compound  space group  functional  result
La2O2(SO4)  C2/c  revPBE+D3  unit-cell volume (36 atoms) 495.7 Å³
wurtzite CdTe  -  DFT (LDA)  unit cell volume 132.7 Å³; number of atoms in the cell 4
CaPtAl2  R3m  PET-MAD-S 1.6 (machine-learned potential)  cell volume (hexagonal axes, 12 atoms) 258.5 Å³
FrK2CoO2  I4/mmm  DFT (r2SCAN)  unit-cell volume (12 atoms) 274.9 Å³
GaAlSbBi  P3m1  PET-OMat-S (machine-learned potential)  unit cell volume (4 atoms) 127.6 Å³
Ge3Sn6C  R3m  DFT (PBEsol)  unit-cell volume (hexagonal axes) 815.7 Å³; number of formula units Z 3
Cr5B2  P4/mbm  DFT (r2SCAN)  unit-cell volume 149.7 Å³; number of formula units Z 2
Y3Fe5O12  Ia-3d  DFT (PBEsol)  unit cell volume 1835 Å³; number of formula units Z 8; volume per atom 11.47 Å³